First-principles data

TlPbPSe4 in Pna21 by r2SCAN+rVV10 → hole effective mass along [010] 0.64 m_e, mh* (∥ a) 0.67 m_e, effective mass of holes in the c direction 1.6 m_e
LiGeTaO5 in P21/c, #14 by DFT-r2SCAN → hole mass 4° off the bc-plane normal 1.7 m_e, effective hole mass along a direction tilted 4° from the c axis 4.5 m_e, hole effective mass along [010] 15 m_e
NaNdSe2 in R-3m, #166 by r2SCAN+rVV10 → m* of holes parallel to the (001) plane 1.6 m_e, effective mass of holes in the c direction 0.67 m_e
RbPb2MoF8 in P2/m by r2SCAN+U → hole effective mass at 12° from [101] 11 m_e, m* of holes at 22° from the a-axis 33 m_e
AgCrTeO6 in Cc, #9 by DFT-r2SCAN → hole effective mass along a* 3.4 m_e, hole effective mass along [010] 15 m_e, effective mass of holes in the c direction 24 m_e
KUSe3S in P21/m, #11 by r2SCAN+rVV10 → hole effective mass along [010] 2.1 m_e, valence-band hole effective mass at an angle of 13° to the reciprocal axis c* 41 m_e
K3MgIn3Br8 in R-3m, #166 by r2SCAN+rVV10 → m* of holes parallel to the (001) plane 3.0 m_e, effective mass of holes in the c direction 0.66 m_e
Tl3U2NpSe6 in C2/m, #12 by r2SCAN+rVV10 → m* of holes at 2° from the a-axis 0.60 m_e, hole effective mass along [010] 1.2 m_e, valence-band hole effective mass at an angle of 2° to the reciprocal axis c* 11 m_e
La2MoO5 in I4/m, #87 by r2SCAN+U → m* of holes parallel to the (001) plane 6.0 m_e, effective mass of holes in the c direction 8.7 m_e
Sr2LuTaO6 in P21/c by DFT-r2SCAN → hole effective mass along [010] 2.0 m_e, effective hole mass along a direction tilted 14° from the c axis 2.3 m_e, hole mass 14° off the bc-plane normal 3.0 m_e
CaCuO(AsO4) in P212121, #19 by DFT-r2SCAN → mh* (∥ a) 2.1 m_e
Pb2(AsF6)(HF2)F2 in P-1, #2 by r2SCAN+rVV10 → hole effective mass at 13° from [110] 2.2 m_e, hole effective mass at 31° from [1−1−1] 3.0 m_e, hole effective mass at 8° from [1−11] 5.9 m_e